Computed values

Q: What does DFT-r2SCAN give for crystalline Ti3MoN4/amorphous ZrO2, with 4.5 interfacial O atoms per nm² (remark: a learned potential made the glass)?
A: The work function of the separated electrode is 6.049 eV.

Q: What does DFT-r2SCAN give for crystalline Mo3VC4/amorphous ZrO2, with 2 interfacial O atoms per nm² (remark: a learned potential made the glass)?
A: The work function of the separated electrode is 5.045 eV and the unrelaxed work of separation is 2.758 J m-2.

Task: estimate the DFT-r2SCAN result for crystalline Cr3Mo/amorphous ZrO2 (remark: a learned potential made the glass).
Answer: work function of the separated electrode 4.704 eV and unrelaxed work of separation 3.167 J m-2

Task: estimate the DFT-r2SCAN result for Tc3Ir/amorphous HfO2 (remark: a learned potential made the glass).
Answer: work function of the separated electrode 4.30 eV and unrelaxed work of separation 2.48 J m-2